Computed values

| Formula | Space group | Functional | Result |
|---|---|---|---|
| trigonal HfSiC2 | P3m1 | PBEsol | conventional cell volume (Z = 2) 103.5 Å³ |
| La2CuZn5 | Cmcm | r²SCAN | volume of the unit cell 646.4 Å³; number of formula units Z 4 |
| orthorhombic Al6P2As3Sb | Pmm2 | PET-OMAD-S+D3(BJ) (machine-learned potential) | unit cell volume 267.3 Å³; number of formula units Z 1; volume per atom 22.27 Å³ |
| KAl9O14 | P21/c | r²SCAN | unit-cell volume 518.9 Å³; number of atoms in the cell 48 |
| monoclinic V2CuMnO7 | C2 | PBE | conventional cell volume (Z = 2) 282.0 Å³ |
| D023 Al3Ti | - | PET-OMat-S (machine-learned potential) | unit cell volume 252.9 Å³; number of atoms in the cell 16 |
| cubic Ni3SnS4 | P-43m | GAM | conventional cell volume 152.1 Å³; number of formula units Z 1 |
| monoclinic AuRb2Cs2I2Cl | P2/m | r²SCAN | volume of the unit cell 388.0 Å³; number of formula units Z 1; volume per atom 48.50 Å³ |
| orthorhombic ZnRhLa | Pnma | r²SCAN | unit-cell volume (Z = 8) 494.4 Å³ |
| monoclinic FeRe2MnB4 | Pm | PET-OMat-S (machine-learned potential) | unit cell volume (8 atoms) 73.95 Å³; volume per atom 9.243 Å³ |
| tetragonal BeZnGe2N4 | I-4 | r²SCAN | conventional cell volume 163.7 Å³; number of formula units Z 2; volume per atom 10.23 Å³ |
| Ti2HfCN2 | P3m1 | LDA | volume of the conventional unit cell 60.32 Å³; number of atoms in the cell 6 |
| monoclinic Zn4ScNaAs4 | P2/m | LDA | unit-cell volume (Z = 1) 185.3 Å³ |
| hexagonal Cu2Ag | P63/mmc | r²SCAN | cell volume V 81.53 Å³; number of formula units Z 2 |
| trigonal AgIr2Ba6 | P-31m | r²SCAN | volume of the conventional unit cell (9 atoms) 405.4 Å³; volume per atom 45.04 Å³ |
| hexagonal Ni3Co | P63/mmc | PBEsol | unit cell volume 83.13 Å³; number of formula units Z 2 |
| LaIrIn5 | P4/mmm | r²SCAN | cell volume (Z = 1) 169.5 Å³; volume per atom 24.22 Å³ |
| Hf4Pd3Au | Pm | HSE06 | unit cell volume (8 atoms) 151.8 Å³ |
| hexagonal AlLiSi | P-6m2 | r²SCAN | volume of the conventional unit cell (Z = 1) 48.09 Å³; volume per atom 16.03 Å³ |
| Cs2InTiBr6 | C2/m | r2SCAN+U+rVV10 | cell volume (Z = 4) 1510 Å³ |
| NbSn2S3Se3 | R3 | r2SCAN+rVV10 | volume of the unit cell (hexagonal axes, 27 atoms) 661.3 Å³ |
| Li2HgSiSe4 | I-42m | PBEsol | volume of the unit cell 376.1 Å³; number of formula units Z 2 |
| Pd5BH4 | I4/m | r²SCAN | unit cell volume 186.0 Å³; number of atoms in the cell 20 |
| monoclinic Mg3Cu8GdSi4PTe3Se12 | Pm | r²SCAN | unit cell volume (Z = 1) 739.8 Å³; volume per atom 23.12 Å³ |